First-principles data

Compound	Space group	Method	Remark	Result
Y<sub>3</sub>Cu<sub>4</sub>W<sub>8</sub>O<sub>32</sub>As	No. 5	HSEsol	-	net moment 0.00 μB/formula unit
Ta<sub>7</sub>Sb	No. 210	r2SCAN	-	total spin moment 0.00 μB per formula unit
ZnFe	No. 221	optB86b-vdW	another spin order may be lower	net moment 1.96 μB per formula unit
Co<sub>4</sub>MgSc<sub>5</sub>	No. 123	r2SCAN	-	total magnetic moment per formula unit 1.43 μB
PrCs<sub>2</sub>Te<sub>2</sub>Br	No. 164	r²SCAN+rVV10	4f moments left out	total spin moment per formula unit 0.00 μB
aragonite-type lead(II) carbonate	-	PBE	-	total magnetic moment per formula unit 0.00 μB
Al4 Bi1 In1 Sb4	P3m1, No. 156	r²SCANh	-	net moment per formula unit 0.00 μB
ReWS<sub>4</sub>	No. 187	r2SCAN	another spin order may be lower	total spin moment 0.92 μB/formula unit
Bi<sub>2</sub>GeSe<sub>4</sub>	No. 166	r²SCAN+D4	-	net magnetic moment 0.00 μB per formula unit
OsO<sub>2</sub>F	No. 5	r²SCAN+rVV10	-	magnetic moment 0.00 μB/formula unit
Sb<sub>2</sub>O<sub>2</sub>Se	No. 139	r²SCAN+rVV10	-	net magnetic moment 0.00 μB per formula unit
Ga<sub>2</sub>S (digallium monosulfide)	No. 164	r²SCAN+rVV10	-	net magnetic moment 0.00 μB/formula unit
Ru<sub>6</sub>FeTa<sub>5</sub>	No. 71	r2SCAN	-	magnetic moment 0.00 μB per formula unit
MnNi3Cu4	C2/m	r2SCAN	-	net moment 0.00 μB per formula unit
Re<sub>3</sub>TiSc<sub>2</sub>	No. 166	r2SCAN	-	net moment per formula unit 0.00 μB
Sc<sub>2</sub>Mg<sub>2</sub>Se<sub>5</sub>	No. 2	r²SCAN+rVV10	-	total spin moment 0.00 μB/formula unit
BaCuGaP2	P21/c	HSE06	-	magnetic moment 0.00 μB per formula unit
MgCaSr<sub>5</sub>	No. 123	r2SCAN	-	total magnetic moment per formula unit 0.00 μB
CuBiTe<sub>2</sub>	No. 156	r²SCAN+rVV10	-	net magnetic moment 0.00 μB per formula unit
BiPbMnSr	No. 139	PW91	not the ground state	magnetic moment 3.89 μB/formula unit
CrBiS<sub>2</sub>	No. 11	r²SCAN+rVV10	-	total spin moment per formula unit 0.00 μB
CoRh<sub>2</sub>Mo	No. 25	PBEsol	-	total magnetic moment per formula unit 0.37 μB
IrLaPb<sub>2</sub>O<sub>6</sub>	No. 148	PBEsol	another spin order may be lower	net magnetic moment 1.45 μB/formula unit
Ta3VC2	P63/mmc	PBE	another spin order may be lower	total spin moment 1.05 μB per formula unit